Computed values

CaYPdPt (F-43m) | r²SCAN (remark: metallic, and in good metals electrons carry most of the heat) | B/G ratio: 2.61 | longitudinal sound velocity v_L: 4.01 km s⁻¹ | transverse acoustic velocity: 2.02 km s⁻¹ | average sound velocity: 2.26 km s⁻¹ | Debye temperature: 244 K | minimum lattice thermal conductivity κ_min: 0.59 W m-1 K-1
CaZnSSe (Pmm2, No. 25) | r²SCAN (remark: without LO-TO splitting) | highest Γ-point phonon frequency: 286 1/cm
potassium trihydrogen selenite (KH3Se2O6) (Pbcn, No. 60) | r²SCAN + SOC | SOC-corrected r2SCAN band gap: 5.04 eV [measured: optical gap 4.9 eV (single crystal, 298 K, approximate value, optical absorption edge)]
AlGeS (R-3m, No. 166), hole-type charge carriers | HSE06 + SOC | Seebeck coefficient S at room temperature and doping concentration 1e+18 cm⁻³: 397 uV/K | Seebeck coefficient S at room temperature and doping concentration 1e+19 cm⁻³: 202 uV/K | Seebeck coefficient S at room temperature and doping concentration 1e+20 cm⁻³: 54 uV/K
URuGa5 (P4/mmm, No. 123), +1.6% uniaxial strain along [001] | PET-OMat-S (machine-learned potential) | volume per atom: 18.4 Å3/atom
Tl2PuO2Cl4 (C2/m) | r²SCAN+U | mean net atomic charge of Tl from Bader analysis: 0.79 e | mean net atomic charge of Pu from Bader analysis: 2.60 e | mean net atomic charge of O from Bader analysis: -0.76 e | mean net atomic charge of Cl from Bader analysis: -0.67 e
Nb2RhPt (I4/mmm, No. 139) | r²SCAN | niobium electric field gradient (EFG) asymmetry parameter: 0.00
Nb3Pd2Cu (P4/mmm, No. 123) | r²SCAN | shortest Nb–Cu bond length: 2.75 angstrom | shortest Nb–Nb distance: 2.78 angstrom | shortest Pd–Pd distance: 2.78 angstrom